Computed values

crystal & symmetry & method & remark & result \\
\hline
tetragonal Ba2FeCrO5 & No. 129 & r2SCAN+U & the magnetic order is undecided & maximum local moment m_max 3.74 μ_B; net magnetization 0.18 T; absolute spin polarisation at the Fermi level 100 %; ferromagnetic stabilization energy relative to the lowest competing magnetic order -81 meV per magnetic atom \\
tetragonal Al2TiS4 & No. 115 & r2SCAN+rVV10 & - & maximum local moment m_max 0.67 μ_B; net magnetization 0.00 T; absolute spin polarisation at the Fermi level 0.00 %; ferromagnetic stabilization energy relative to the lowest competing magnetic order -11 meV per magnetic atom \\
monoclinic NiSnSb2S6 & No. 12 & r2SCAN+rVV10 & - & maximum local moment m_max 1.35 μ_B; net magnetization 0.00 T; ferromagnetic stabilization energy relative to the lowest competing magnetic order -46 meV per magnetic atom \\
rhombohedral Mn3Ge2 & No. 166 & r2SCAN & - & maximum local moment m_max 3.21 μ_B; net magnetization 0.00 T; absolute spin polarisation at the Fermi level 0.00 %; ferromagnetic stabilization energy relative to the lowest competing magnetic order -96 meV per magnetic atom \\
triclinic Fe6Ti4O15 & No. 2 & r2SCAN+U & - & maximum local moment m_max 3.89 μ_B; net magnetization 0.00 T; ferromagnetic stabilization energy relative to the lowest competing magnetic order -84 meV per magnetic atom \\
Ba2CrRuO6 & P-3m1 & r2SCAN & - & maximum local moment m_max 2.16 μ_B; net magnetization 0.00 T; ferromagnetic stabilization energy relative to the lowest competing magnetic order -301 meV per magnetic atom \\
monoclinic Ag2CuPO4 & No. 14 & r2SCAN+rVV10 & the magnetic order is undecided & maximum local moment m_max 0.67 μ_B; net magnetization 0.11 T; absolute spin polarisation at the Fermi level 71 %; ferromagnetic stabilization energy relative to the lowest competing magnetic order -0.1 meV per magnetic atom \\
orthorhombic Sr2RuO5 & No. 19 & r2SCAN & - & maximum local moment m_max 0.90 μ_B; net magnetization 0.00 T; ferromagnetic stabilization energy relative to the lowest competing magnetic order -7 meV per magnetic atom \\
Ca2Gd2O5 & C2/m & r2SCAN & - & maximum local moment m_max 6.84 μ_B; net magnetization 0.00 T; ferromagnetic stabilization energy relative to the lowest competing magnetic order -4 meV per magnetic atom \\
tetragonal Ba2Ti2Fe2As4O & No. 139 & r2SCAN & - & maximum local moment m_max 2.89 μ_B; net magnetization 0.00 T; absolute spin polarisation at the Fermi level 0.00 %; ferromagnetic stabilization energy relative to the lowest competing magnetic order -256 meV per magnetic atom \\
CaTiO2 & P-6m2 & r2SCAN+U & - & maximum local moment m_max 0.97 μ_B; net magnetization 0.00 T; ferromagnetic stabilization energy relative to the lowest competing magnetic order -111 meV per magnetic atom \\
hexagonal Dy3NiGaSe7 & No. 173 & r2SCAN & 4f moments left out & maximum local moment m_max 1.33 μ_B; net magnetization 0.00 T; ferromagnetic stabilization energy relative to the lowest competing magnetic order -30 meV per magnetic atom \\
orthorhombic cobalt monoboride & No. 63 & r2SCAN & the magnetic order is undecided & maximum local moment m_max 0.24 μ_B; net magnetization 0.00 T; absolute spin polarisation at the Fermi level 0.00 %; ferromagnetic stabilization energy relative to the lowest competing magnetic order -0.3 meV per magnetic atom \\
orthorhombic La2YSb2 & No. 62 & PBEsol & the magnetic order is undecided & maximum local moment m_max 0.11 μ_B; net magnetization 0.05 T; absolute spin polarisation at the Fermi level 16 %; ferromagnetic stabilization energy relative to the lowest competing magnetic order 2 meV per magnetic atom \\
tetragonal Sr2PtN2 & No. 139 & r2SCAN & - & maximum local moment m_max 0.50 μ_B; net magnetization 0.00 T; ferromagnetic stabilization energy relative to the lowest competing magnetic order -80 meV per magnetic atom \\
hexagonal BaTcO3 & - & r2SCAN & - & maximum local moment m_max 1.46 μ_B; net magnetization 0.00 T; ferromagnetic stabilization energy relative to the lowest competing magnetic order -307 meV per magnetic atom \\